Within r2SCAN+rVV10, SrAgTeBr [R-3m] is found to have a distance to the convex hull of 37 meV/atom, an atomization energy per atom of 3.69 eV per atom, a crystal density of 5.36 g/cc and a heat of formation with spin-orbit effects included of -1.406 eV per atom.
Within r2SCAN+U, Mn3Fe2W(PO4)6 [P1] is found to have a distance to the convex hull of 86 meV/atom and a crystal density of 3.80 g/cc.
Within r2SCAN+rVV10, BSe [Fmm2] is found to have a distance to the convex hull of 33 meV/atom, an atomization energy per atom of 4.71 eV per atom and a crystal density of 4.52 g/cc.
Bi2OSe2 [Ibam] was studied in r²SCAN, where its distance to the convex hull equals 102 meV/atom, its atomization energy per atom equals 3.13 eV per atom, its crystal density equals 8.12 g/cc and its heat of formation with spin-orbit effects included equals -0.500 eV per atom.